Simulation summary

At the r²SCAN level, Cd2Gd2NiPtGe4 (C222) (remark: another spin order may be lower) shows a magnetic moment of 14.12 μB per formula unit.
According to r²SCAN, BaZn2N2 (I41/amd) has a magnetic moment of 0.00 μB/formula unit.
At the vdW-DF3-opt2 level, LaV2Al20 (Fd-3m) shows a total spin moment of 0.00 μB/formula unit.
According to PBE+U, Co2Si2O7 (C2/c) has a total spin moment of 0.00 μB/formula unit.
At the PBE level, Rh3CuPd2 (P-62m) (remark: another spin order may be lower) shows a M_tot per f.u. of 2.05 μ_B.
According to HSE06, TiTaO4 (P21212) (remark: another spin order may be lower) has a magnetic moment of 1.00 μB/formula unit.
According to r²SCAN, CaMn2Co5 (Cmcm) (remark: the magnetic order is undecided) has a net magnetic moment of 15.74 μB per formula unit.
According to PBEsol, LaBe2Ga2 (I4/mmm) has a total magnetic moment of 0.00 μB per formula unit.
At the PBEsol level, Fe2CoMn (P2/m) (remark: another spin order may be lower) shows a total spin moment of 7.44 μB per formula unit.
At the r²SCAN+rVV10 level, CsFe2Se3 (Cmcm) shows a total spin moment of 0.00 μB/formula unit.
At the r²SCAN+rVV10 level, SnIrO4 (P21/c) shows a total magnetic moment of 0.00 μB per formula unit.
At the PBEsol level, ErPdGa (Pnma) (remark: other calculations of this phase find no net moment) shows a net moment of 2.55 μB/formula unit.
At the r²SCAN+rVV10 level, Al2SiO5 (C2/c) shows a magnetic moment of 0.00 μB/formula unit.
At the r²SCAN level, Mn3FePt4 (P4/mmm) (remark: not the ground state) shows a magnetic moment per formula unit of 17.24 μB.
According to r²SCAN, Tm3Cu4Ge4 (Immm) (remark: 4f moments left out) has a total magnetic moment of 0.00 μB/formula unit.
According to r²SCAN, MgPb5 (R-3) has a magnetic moment per formula unit of 0.00 μB.